{"formula": "Sr2YMnS5", "sg": "Cmc21", "xc": "r²SCAN", "mean phonon frequency (Sr) [cm-1]": 105, "mean phonon frequency (Y) [cm-1]": 144, "mean phonon frequency (Mn) [cm-1]": 193, "mean phonon frequency (S) [cm-1]": 206}
{"formula": "BaMgRuGa2", "sg": "P4/mmm", "xc": "r²SCAN", "plasma frequency [eV]": 3.24, "rms Fermi velocity [×10⁵ m/s]": 5.81, "resistivity times mean free path [×10⁻¹⁶ Ω m²]": 28.9, "lowest plasma frequency [eV]": 3.10, "highest plasma frequency [eV]": 3.31, "resistivity times mean free path along best axis [×10⁻¹⁶ Ω m²]": 27.4}
{"formula": "GeI2Cl (111)", "sg": "C2/m", "xc": "r²SCAN+rVV10", "surface energy [J/m²]": 0.1}
{"formula": "Al2Sn4O10(O2)", "sg": "P-1", "xc": "r²SCAN+rVV10", "lattice thermal conductivity along a at 300 K by the Boltzmann equation in r2SCAN [W/(m K)]": 3.12, "lattice thermal conductivity along b at 300 K by the Boltzmann equation in r2SCAN [W/(m K)]": 2.67, "lattice thermal conductivity along c at 300 K by the Boltzmann equation in r2SCAN [W/(m K)]": 2.66, "free path beyond which half of the heat is carried at 300 K by the Boltzmann equation in r2SCAN [nm]": 8.7, "mean lattice thermal conductivity with one isotope of each element at 300 K by the Boltzmann equation in r2SCAN [W/(m K)]": 3.16, "share of the heat-carrying phonons' scattering that is by four-phonon collisions at 300 K by the Boltzmann equation in r2SCAN [%]": 18.6}